- Tl2Pb2USe6 (space group C2/m): r2SCAN+SOC spin-splitting energy ΔE (VB) 0.00 meV, linear spin-splitting coefficient for holes 0.00 eV Å, spin-splitting energy ΔE (CB) 0.00 meV, spin-splitting strength α in the conduction band 0.00 eV Å
- CsK2In3Br6 (space group #12): r2SCAN+SOC spin-splitting energy ΔE (VB) 0.00 meV, linear spin-splitting coefficient for holes 0.00 eV Å, spin-splitting energy ΔE (CB) 0.00 meV, spin-splitting strength α in the conduction band 0.00 eV Å
- Cs2As2O5 (space group P1): r2SCAN+SOC spin-splitting energy ΔE (VB) 0.00 meV, spin-splitting energy ΔE (CB) 0.00 meV
- Rb2CuScCl6 (space group #225): r2SCAN+SOC spin-splitting energy ΔE (VB) 0.00 meV, linear spin-splitting coefficient for holes 0.00 eV Å, conduction-band spin-orbit splitting ΔSO 0.026 eV, spin-splitting energy ΔE (CB) 0.00 meV, spin-splitting strength α in the conduction band 0.00 eV Å
- Hf2ZrNi4Sb4 (space group #121): r2SCAN+SOC spin-splitting energy ΔE (VB) 1 meV, linear spin-splitting coefficient for holes 0.09 eV Å, spin-splitting energy ΔE (CB) 7 meV
- C5H12Cl2N4OZn (space group #2): r2SCAN+SOC spin-splitting energy ΔE (VB) 0.00 meV, linear spin-splitting coefficient for holes 0.00 eV Å, spin-splitting energy ΔE (CB) 0.00 meV, spin-splitting strength α in the conduction band 0.00 eV Å
- Ce3UN6 (space group #148): r2SCAN+SOC spin-splitting energy ΔE (VB) 0.00 meV, linear spin-splitting coefficient for holes 0.00 eV Å, spin-splitting energy ΔE (CB) 0.00 meV, spin-splitting strength α in the conduction band 0.00 eV Å
- PbGe3S4 (space group Pm): r2SCAN+SOC spin-splitting energy ΔE (VB) 4 meV, linear spin-splitting coefficient for holes 0.15 eV Å, spin-splitting energy ΔE (CB) 270 meV, spin-splitting strength α in the conduction band 1.1 eV Å
- Ba2ZnSnSe5 (space group Cmc21): r2SCAN+SOC spin-splitting energy ΔE (VB) 7 meV, linear spin-splitting coefficient for holes 0.14 eV Å, spin-splitting energy ΔE (CB) 0.00 meV, spin-splitting strength α in the conduction band 0.13 eV Å
- Ba3SrBr8 (space group I4/mmm): r2SCAN+SOC spin-splitting energy ΔE (VB) 0.00 meV, linear spin-splitting coefficient for holes 0.00 eV Å, spin-splitting energy ΔE (CB) 0.00 meV, spin-splitting strength α in the conduction band 0.00 eV Å
- Sr2RhTaO6 (space group #87): r2SCAN+SOC spin-splitting energy ΔE (VB) 0.00 meV, linear spin-splitting coefficient for holes 0.00 eV Å, spin-splitting energy ΔE (CB) 0.00 meV, spin-splitting strength α in the conduction band 0.00 eV Å
- BaLa2O4 (space group #15): r2SCAN+SOC spin-splitting energy ΔE (VB) 0.00 meV, linear spin-splitting coefficient for holes 0.00 eV Å, spin-splitting energy ΔE (CB) 0.00 meV, spin-splitting strength α in the conduction band 0.00 eV Å
- Lu2Ge2O7 (space group #2): r2SCAN+SOC spin-splitting energy ΔE (VB) 0.00 meV, linear spin-splitting coefficient for holes 0.00 eV Å, spin-splitting energy ΔE (CB) 0.00 meV, spin-splitting strength α in the conduction band 0.00 eV Å
- Na4Rh3IrS8 (space group #166): r2SCAN+SOC spin-splitting energy ΔE (VB) 0.00 meV, linear spin-splitting coefficient for holes 0.00 eV Å, spin-splitting energy ΔE (CB) 0.00 meV, spin-splitting strength α in the conduction band 0.00 eV Å
- Ba3CrN4 (space group #62): r2SCAN+SOC spin-splitting energy ΔE (VB) 0.00 meV, linear spin-splitting coefficient for holes 0.00 eV Å, spin-splitting energy ΔE (CB) 0.00 meV, spin-splitting strength α in the conduction band 0.00 eV Å
- LiTaCoGa (space group F-43m): r2SCAN+SOC spin-splitting energy ΔE (VB) 160 meV, spin-splitting energy ΔE (CB) 0.00 meV, spin-splitting strength α in the conduction band 0.07 eV Å
- Rb3Na3CaBr8 (space group #166): r2SCAN+SOC spin-splitting energy ΔE (VB) 0.00 meV, linear spin-splitting coefficient for holes 0.00 eV Å, spin-splitting energy ΔE (CB) 0.00 meV, spin-splitting strength α in the conduction band 0.00 eV Å
- CdSb (space group #61): r2SCAN+SOC spin-splitting energy ΔE (VB) 0.00 meV, linear spin-splitting coefficient for holes 0.00 eV Å, spin-splitting energy ΔE (CB) 0.00 meV, spin-splitting strength α in the conduction band 0.00 eV Å
- Ag6Au2Se3S (space group #5): r2SCAN+SOC spin-splitting energy ΔE (VB) 20 meV, linear spin-splitting coefficient for holes 0.30 eV Å, spin-splitting energy ΔE (CB) 0.00 meV, spin-splitting strength α in the conduction band 0.10 eV Å
- C8H10CdClN5O2S2 (space group #4): r2SCAN+SOC spin-splitting energy ΔE (VB) 0.00 meV, spin-splitting energy ΔE (CB) 0.00 meV
- Ca2Ga2O5 (space group #46): r2SCAN+SOC spin-splitting energy ΔE (VB) 0.00 meV, spin-splitting energy ΔE (CB) 0.00 meV
- Rb2BaTa2O7 (space group I4/mmm): r2SCAN+SOC spin-splitting energy ΔE (VB) 0.00 meV, linear spin-splitting coefficient for holes 0.00 eV Å, spin-splitting energy ΔE (CB) 0.00 meV, spin-splitting strength α in the conduction band 0.00 eV Å
- C12H12F4O8Zn (space group P-1): r2SCAN+SOC spin-splitting energy ΔE (VB) 0.00 meV, linear spin-splitting coefficient for holes 0.00 eV Å, spin-splitting energy ΔE (CB) 0.00 meV, spin-splitting strength α in the conduction band 0.00 eV Å
- BaZnBe2(BO3)2F2 (space group P-3): r2SCAN+SOC spin-splitting energy ΔE (VB) 0.00 meV, linear spin-splitting coefficient for holes 0.00 eV Å, spin-splitting energy ΔE (CB) 0.00 meV, spin-splitting strength α in the conduction band 0.00 eV Å